First-principles data

## Zr4AuGa (P4/mcc)
r2SCAN results
Au–Au nearest-neighbor distance: 2.72 Å
Ga–Ga nearest-neighbor distance: 2.72 Å
shortest Zr–Ga bond length: 2.88 Å

## CuPt-ordered Ga2AsP (R3m), As vacancy
r2SCAN with HSE06 band edges results
remark: further charges may be stable
number of unpaired electrons per defect of charge +1: 0.00
number of unpaired electrons per defect of charge 0: 1
number of unpaired electrons per defect of charge -1: 0.00
number of unpaired electrons per defect of charge -2: 1
number of unpaired electrons per defect of charge -3: 0.00